Crystal  Symmetry  System  Method  Mean surface energy [J/m²]  Mean tensile surface stress averaged over directions [N/m]
hexagonal Nb₃RuS₆ (101̄1) surface  #182  S termination above S, Nb, S, S, Nb, S, S, Nb, S and Ru and, on the other side, Nb termination above S, S, Nb, S and Ru  r2SCAN  1.51  0.9
hexagonal CuPdIrMg₃Y₃ (0001) surface  #174  Mg₃IrPd termination above Y₃Cu and, on the other side, Y₃Cu termination above Mg₃IrPd  r2SCAN  1.21  0.8
cubic PtCo₅S₈ (111) surface  #216  Pt termination above 3 S and, on the other side, Co termination above Co and 3 S  r2SCAN  1.08  -0.8
orthorhombic Sn₂ZnBa (010) surface  #63  half a plane of Ba termination above Zn and, on the other side, half a plane of Ba termination above Sn  r2SCAN  0.83  0.4